Formula; Symmetry; Theory; Result
tetragonal NbZr₂C₃; I4/mmm; DFT-LDA; conventional cell volume (12 atoms) 141.9 Å³
monoclinic TiCl₄; P2₁/c; r2SCAN+rVV10; conventional cell volume (Z = 4) 573.4 Å³